BaNiO3-type barium titanium selenide was studied in r2SCAN with spin–orbit coupling (remark: The undoped crystal's own electrons and holes change the coefficient by 10 μV/K or more up to 10²¹ per cm³ at 300 K, up to 10²¹ at 600 K and up to 10²¹ at 900 K, and the second set's often at heavier doping and lower temperature too. Those values, of which some even have their sign reversed, hang on the overlap, and on giving electrons and holes the same relaxation time. r2SCAN can close a real gap. HSE06 gives these bands no gap), where its intrinsic thermopower at room temperature with a scattering rate proportional to the density of states equals -28 μV K⁻¹, its intrinsic thermopower at 600 K with a scattering rate proportional to the density of states equals -42 μV K⁻¹ and its intrinsic thermopower at 900 K with a scattering rate proportional to the density of states equals -45 μV K⁻¹. Cu$_2$GaAsSe$_4$ [I$\bar{4}$2m, no. 121] was studied in HSE06, where its theoretical energy gap equals 0.50 eV. Hg$_3$BeSeTe$_3$ [Pmm2, no. 25] was studied in SOGGA (remark: without LO-TO splitting), where its highest phonon wavenumber at q = 0 (without LO–TO splitting) equals 458 cm^-1. Cs2Cu2ThSe4 [C2/m] was studied in r2SCAN+rVV10 shifted to the HSE06 gap, where its n(0) equals 2.45, its clamped-ion dielectric permittivity ε(∞) equals 6.02, its real refractive index (589 nm) equals 2.70, its double refraction at long wavelengths equals 0.228, its birefringence at 589 nm equals 0.325 and its threshold energy for direct absorption of 1 per micrometer equals 2.08 eV. Within vdW-DF-C09, the Ir$_{\mathrm{Ti}}$ defect (12-fold site) in Ti$_5$Se$_4$ [I4/m, no. 87] (on 1 of 15 sublattice sites) (remark: doubtful: it includes the strain energy of another functional's geometry) is found to have a substitution energy of 0.69 eV. Within r2SCAN, ScHf$_2$Al$_6$ [P6/mmm, no. 191] is found to have an average interband contribution to Im(ε) in the 800–2500 nm range of 23. Within PBEsol, Bi2Ge2S7 [C2/m] is found to have a theoretical direct gap E$_g$,dir of 0.643 eV. Within r2SCAN+rVV10, the (110) surface of GeSiS$_3$ [P2$_1$/c, no. 14] (outermost layer Ge, subsurface 2 S, from the bulk band edges) is found to have a VBM depth below vacuum of 5.75 eV. Within r2SCAN, Ag$_2$Au$_8$Ge [P4/mmm, no. 123] is found to have a density of electronic states at ε$_F$ of 0.29 per eV per atom. VNiPt$_{14}$ [P4/mmm, no. 123] was studied in r2SCAN, where its size of the spin moment per vanadium atom with spin-orbit interaction included equals 1.04 μ_B and its size of the spin moment per nickel atom with spin-orbit interaction included equals 1.07 μ_B. Cd3Zn2Te5 [Cm] (-1.6% biaxial strain in the (100) plane) was studied in PBEsol, where its average volume per atom equals 30.7 A^3/atom. Within r2SCAN, pre-perovskite PbTiO3 [I4/m] is found to have an average self-force constant of Pb of 116 N/m, an average self-force constant of Ti of 396 N/m and an average self-force constant of O of 183 N/m. Within r2SCAN+rVV10, AgBi$_4$Te$_7$ [P$\bar{3}$m1, no. 164] is found to have a total DOS at the Fermi energy calculated with SOC of 0.59 per eV per atom. Within HSE06, the (0001) surface of CsTa3O6(SeO3)2 [P-3m1] (ending in half a plane of Cs over 3 O, from the bulk band edges) is found to have an E$_{vac}$ − E$_{CBM}$ of 2.22 eV. Nd$_2$CdGe$_2$ [P4/mbm, no. 127] was studied in r2SCAN (remark: metallic, and in good metals electrons carry most of the heat), where its Pugh ratio (K/G) equals 1.64, its longitudinal sound velocity v$_L$ equals 4.24 km s⁻¹, its transverse elastic wave velocity v$_t$ equals 2.45 km s⁻¹, its average speed of sound equals 2.72 km s⁻¹, its T$_{Debye}$ equals 280 K and its lower limit of lattice thermal conductivity equals 0.61 W/m-K. Negative charge carriers (e⁻) in TaSbO$_5$ [C2/c, no. 15] was studied in HSE06 with spin–orbit coupling, where its absolute Seebeck coefficient S(T = 600 K) at doping level N = 1e+18 cm⁻³ equals -604 μV K⁻¹, its absolute Seebeck coefficient S(T = 600 K) at doping level N = 1e+19 cm⁻³ equals -406 μV K⁻¹, its absolute Seebeck coefficient S(T = 600 K) at doping level N = 1e+20 cm⁻³ equals -217 μV K⁻¹ and its absolute Seebeck coefficient S(T = 600 K) at doping level N = 1e+21 cm⁻³ equals -83 μV K⁻¹. InAl$_2$P$_3$ [Imm2, no. 44] ((001) biaxial strain, ε = -1.2%) was studied in PBEsol, where its distance from In to its farthest first-shell neighbor equals 2.535 angstrom and its strain perpendicular to the (001) plane equals 1.259 %. IrCu4Ag [P3m1] was studied in SevenNet-l3i5 (machine-learned potential), where its average volume per atom equals 13.5 A^3/atom. Within vdW-DF-cx, Rb$_2$NbBr$_2$I$_4$ [C2/m, no. 12] (+1% uniaxial deformation along [100]) is found to have a density of states N(E) averaged over approximately E$_F$ ± 0.2 eV of 0.989 states/eV per atom. orthorhombic germanium monosulfide was studied in r2SCAN+D3 (remark: D3 may have made this false), where its formation energy from the elements equals -0.28 eV per atom. In the lab, it shows a formation enthalpy of -69 kJ/mol, or -0.358 eV/atom (orthorhombic). Within r2SCAN, Ta$_3$Mn$_2$ [P4/mmm, no. 123] is found to have a formation energy from the elements of -0.08 eV per atom. Ba$_2$ScInO$_6$ [Fm$\bar{3}$m, no. 225] was studied in r2SCAN (remark: metallic, and in good metals electrons carry most of the heat), where its Pugh ratio (K/G) equals 2.44, its longitudinal sound velocity v$_L$ equals 5.59 km s⁻¹, its transverse elastic wave velocity v$_t$ equals 2.87 km s⁻¹, its average speed of sound equals 3.22 km s⁻¹, its T$_{Debye}$ equals 390 K and its lower limit of lattice thermal conductivity equals 1.0 W/m-K. Within r2SCAN+rVV10, TiTaS$_4$ [C2/m, no. 12] is found to have an absorption cross section per unit volume of a small sphere in water from 400 to 700 nm of 19 μm²/μm³ and an absorption cross section per unit volume of a small sphere in water from 700 to 1350 nm of 6.8 μm²/μm³. The (110) surface of Hf$_2$CuGe [P2$_1$/m, no. 11] (9.0 Å thick layer) was studied in HSEsol, where its density of states N(E) averaged over approximately E$_F$ ± 0.2 eV equals 0.760 states/eV per atom.